DFT results

Calculations on LaCr₆S₈ (R3̄) with hybrid DFT (HSE06) yield a calculated smallest direct gap of 0.21 eV.

Calculations on MgIn3Ga2 (C2/m) with DFT (r2SCAN) yield a closest Ga–Ga contact distance of 2.62 Å, a Mg–Ga nearest-neighbor distance of 2.82 Å, an In–Ga nearest-neighbor distance of 2.86 Å and a Mg–In nearest-neighbor distance of 2.91 Å.

Calculations on InTi4S8 (R-3m) with DFT (r2SCAN) yield a reflectivity (450 nm) of 28 %, a reflectivity (550 nm) of 37 %, a reflectivity (633 nm) of 37 % and a reflectivity (650 nm) of 35 %.

Calculations on powellite (CaMoO₄) with DFT (LDA) yield a mh* (harmonic average over directions) of 2.063 m_0.

With r2SCAN + SOC, we obtain for NbNiIrGa (I-4m2) a spin magnetization of 0.20 T.

Calculations on NdB₆ (Pm3̄m) with DFT (PBE) yield a C33 of 462 GPa, a C44 of 66.5 GPa and a C66 of 66.5 GPa. As measured, NdB6 (Pm-3m) has a C44 of 59 GPa (single crystal, 200 K, ultrasonic).

Calculations on chalcopyrite ZnSnP₂ with DD-RSH-CAM with spin-orbit coupling yield a calculated bandgap energy of 1.72 eV. As measured, it has a band gap of 1.66 eV (298 K, direct).

With r2SCAN+rVV10, we obtain for Fm-3m Au(110) on P42/mnm Bi2MgO6(110) (remark: this method failed a lab check: work of separation) a work of separation of 1.56 J/m2.

With DFT (r2SCAN), we obtain for Pb₄Ta₂O₉ (P6₃/m) a lowest q = 0 optical phonon frequency ν_opt (minus sign if imaginary) of -36.91 cm⁻¹.

With DFT (r2SCAN), we obtain for Nb6Ni16Si7 (Fm-3m) an unscreened plasma frequency of 1.81 eV, a root-mean-square Fermi velocity of 1.58 ×10⁵ m/s and a λ × ρ0 of 26.4 ×10⁻¹⁶ Ω m².

With DFT (r2SCAN), we obtain for SrCrN₃ (Cmcm) an imaginary part of the dielectric constant due to interband transitions at 3 eV of 6.2 and an imaginary part of the dielectric constant due to interband transitions at 5 eV of 3.1.

With DFT (r2SCAN), we obtain for Cu5Al6 (Immm) a lowest E_f (antisite pair) of 0.89 eV.

Calculations on Sc₆InP₂Se₃ (C2/m) with DFT (r2SCAN) yield an electric field gradient Vzz at In of 11.8 ×10²¹ V/m², an In-site field-gradient asymmetry parameter of 0.37, an abs(CQ) for In of 221 MHz, a highest nuclear quadrupole resonance frequency of indium of 36.4 MHz, an electric field gradient Vzz at P of 0.35 ×10²¹ V/m² and a P-site field-gradient asymmetry parameter of 0.08.

With DFT (r2SCAN), we obtain for NaZn₂BO₄ (I4̄2m) an E_above_hull of 33 meV/atom, a cohesive energy of 4.70 eV/atom and a density ρ of 4.76 g/cm3.

With DFT (r2SCAN), we obtain for ZrTeO₅ (C2/c) a maximum phonon wavenumber of 968 cm⁻¹, a maximum ωLO(Γ) of 967 cm⁻¹, a mean phonon frequency of 397 cm⁻¹, a ΘD from the first moment of the phonon DOS of 762 K, a maximum phonon gap of 43 cm⁻¹ and a ZPE of 73.9 meV/atom.

With HSE06 + SOC, we obtain for the MgSeTe (Te fraction 0.25)–CdSSe (Se fraction 0.875) heterointerface (substrate: GaSb(001)) a conduction band offset ΔEc (positive if lower in MgSe₀.₇₅Te₀.₂₅) of -1.284 eV, a valence band offset ΔEv (positive if lower in CdS₀.₁₂₅Se₀.₈₇₅) of -0.196 eV, a calculated band gap of MgSe₀.₇₅Te₀.₂₅ of 2.912 eV and a calculated band gap of CdS₀.₁₂₅Se₀.₈₇₅ of 1.432 eV.

With DFT (r2SCAN), we obtain for Mn₂NSe (I4̄2d) a maximum atomic magnetic moment μ_max of 3.40 Bohr magnetons, a net magnetization of 0.00 T, an abs(P(EF)) of 0.00 % and an E(lowest non-FM order) − E(FM) of -127 meV per magnetic atom.

With DFT (r2SCAN), we obtain for Cs2BaNpO5 (Immm) a calculated bandgap energy of 2.01 eV.

Calculations on GdInTeSe (R3m) with r2SCAN+rVV10 yield a splitting between the top valence band and the next same-spin band of 1.28 eV.

With DFT (r2SCAN), we obtain for Y₂MgAl₂ (P4/mbm) an elastic constant C11 of 99.7 GPa, an elastic constant C12 of 25.5 GPa, an elastic constant C13 of 54.1 GPa, an elastic constant C33 of 84.3 GPa, an elastic constant C44 of 64.0 GPa and an elastic constant C66 of 38.0 GPa.

With DFT (r2SCAN), we obtain for a slab model of the (111) surface of TaRh₃ (approx. thickness 11 Å, Zn instead of the outermost Rh) a N(E) within ~0.2 eV of EF of 0.591 states/eV per atom.

Calculations on MnWO3F2 (Cmcm) with r2SCAN+U yield a TN of 8.2 K, a T_ord (mean field) of 18 K and a θCW of -20 K.

Calculations on La₄Ni₃PdO₁₀ (P1̄) with DFT (r2SCAN) yield a calculated bandgap energy of 0.59 eV.

Calculations on a Li_Zn center in Zn₄CrN₄S (I4̄) with r2SCAN+rVV10, against HSE06's band edges yield a donor CTL below the CB minimum of 1.69 eV.